r²SCAN gives rhombohedral Ca3Cd(CO3)4 in No. 155 a DOS effective mass m_d* of the conduction band of 0.89 m0, a 300 K effective density of conduction-band states N_C of 2.1e+19 cm^-3, an energy separation between the two lowest conduction bands of 1.96 eV, an effective mass of holes of 14 m0, an effective hole mass for density of states calculations of 14 m0 and an effective density of states for holes at T = 300 K of 1.4e+21 cm^-3.